Simulation summary

Within GAM, a Fr₂KAlCl₆(110) slab [Fm3̄m] (7.5 Å thick) is found to have a surface ionization energy of 6.18 eV.
The (101) surface of Ba2MnS3 [Pnma] (ending in Mn over 2 S, from the bulk band edges) was studied in r2SCAN+rVV10, where its surface ionization energy equals 4.88 eV.
a Ba₄CaS₅(101̄4) slab [R3̄m] (outermost layer S, subsurface Ba, S and Ba, from the bulk band edges) was studied in HSE, where its surface ionization energy equals 5.75 eV.
Within r²SCAN, an α-Y₂Si₂O₇(100) slab is found to have a surface ionization energy of 7.22 eV.
Within HSE, the (11-20) surface of wurtzite CuI [P63mc] (ending in CuI over CuI, from the bulk band edges) is found to have a surface ionization energy of 5.49 eV. Measurements on CuI (F-43m) find a surface ionisation energy of 6 eV (photoemission threshold).
Within HSE, an Y₂NiAlO₆(001) slab [P2₁/c] (outermost layer a half-occupied layer of O, subsurface NiAl, from the bulk band edges) is found to have a surface ionization energy of 6.99 eV.
Within HISS, a Sn₂GeSi(110) slab [I4̄2d] (slab thickness 6.4 Å, H-passivated) is found to have a surface ionization energy of 5.19 eV.
an YBO₂Se(110) slab [Cmc2₁] (outermost layer Se, subsurface Y, from the bulk band edges) was studied in HSE, where its surface ionization energy equals 5.84 eV.
a CdSnSbP(001) slab [Cc] (outermost layer a half-occupied layer of SbP, subsurface CdSn, from the bulk band edges) was studied in HSE, where its surface ionization energy equals 5.03 eV.
an olivine-type LiMgAsO₄(100) slab (outermost layer Mg, subsurface 2 O, from the bulk band edges) was studied in r²SCAN, where its surface ionization energy equals 6.39 eV.
a double perovskite Ca₂AlTaO₆(001) slab (outermost layer 2 O, subsurface AlTa, from the bulk band edges) was studied in HSE, where its surface ionization energy equals 7.38 eV.
Within HSE, the (210) surface of cubic BaZrO3 [Pm-3m] (ending in ZrO2 over BaO, from the bulk band edges) is found to have a surface ionization energy of 6.03 eV.
Within r²SCAN, a Ba₂AlSbO₆(311) slab [Fm3̄m] (outermost layer a half-occupied layer of Sb, subsurface BaO₃, from the bulk band edges) is found to have a surface ionization energy of 5.37 eV.
A sheet of VCl3 (on the lattice of TiCl3) was studied in HSEsol, where its ionization energy equals 7.90 eV.
Within r²SCAN, a Sr₂PdIrO₆(100) slab [C2/m] (outermost layer Sr, subsurface O, from the bulk band edges) is found to have a surface ionization energy of 2.76 eV.
Within r2SCAN+rVV10, a MgHgTe₂(101̄4) slab [R3m] (outermost layer a half-occupied layer of MgHg, subsurface 2 Te, from the bulk band edges) is found to have a surface ionization energy of 5.73 eV.
Within r²SCAN, a CdSbAs(100) slab [Pna2₁] is found to have a surface ionization energy of 4.47 eV.
A (100) thin film of AgZn₂GaS₄ (thickness ≈ 11 Å, indexed as {110} in the underlying tetragonal cell, Te substituted for the outermost S) was studied in SOGGA, where its ionization energy equals 5.24 eV.
Within HSE, a Hg₃BeS₄(102) slab [I4̄2m] (outermost layer S, subsurface Hg₃BeS₂, from the bulk band edges) is found to have a surface ionization energy of 6.32 eV.
an YAlN₂(100) slab [Pna2₁] (11.9 Å thick) was studied in mBEEF, where its surface ionization energy equals 3.39 eV.
a MgInGaO₄(110) slab [P4₁22] was studied in r²SCAN, where its surface ionization energy equals 6.09 eV.
The (100) surface of HgS [Pmn21] (15.3 Å film) was studied in MVS, where its surface ionization energy equals 5.98 eV. As measured, HgS (phase not stated) has a surface ionisation energy of 5.9 eV (photoelectric threshold).
Within GAM, a Ga₃AlSeTe₅(010) slab [Cm] (6.2 Å thick) is found to have a surface ionization energy of 5.09 eV.
a TeSe₂(111) slab [C2/m] (outermost layer TeSe₂, subsurface TeSe₂, from the bulk band edges) was studied in r2SCAN+rVV10, where its surface ionization energy equals 5.06 eV.
Within HSE, a CuZnF₄(101) slab [C2/c] (outermost layer 2 F, subsurface CuZn, from the bulk band edges) is found to have a surface ionization energy of 9.63 eV.
The (100) surface of Cs2RuO2Cl4 [I4/mmm] (10.9 Å film) was studied in HISS+SOC, where its surface ionization energy equals 8.20 eV.
a monoclinic La₂Ti₂O₇(001) slab (outermost layer O, subsurface O, La, O, O and La, from the bulk band edges) was studied in r²SCAN, where its surface ionization energy equals 6.76 eV.
a K₂ZnV₂O₇(001) slab [P4̄2₁m] was studied in r2SCAN+U, where its surface ionization energy equals 4.52 eV.
Within r²SCAN, the (110) surface of RbLaS4 [P4/nbm] is found to have a surface ionization energy of 5.69 eV.
a Cs₃InP₂(110) slab [P1̄] (outermost layer Cs, subsurface Cs and 2 Cs, from the bulk band edges) was studied in HSE, where its surface ionization energy equals 2.00 eV.
a Mg₂CdZnS₄(110) slab [I4̄2m] (outermost layer CdZnS₂, subsurface S, from the bulk band edges) was studied in HSE, where its surface ionization energy equals 7.22 eV.
a Ge₃TeSe₂(101̄0) slab [P3m1] (outermost layer a half-occupied layer of GeSe, subsurface GeSe, from the bulk band edges) was studied in HSE, where its surface ionization energy equals 4.75 eV.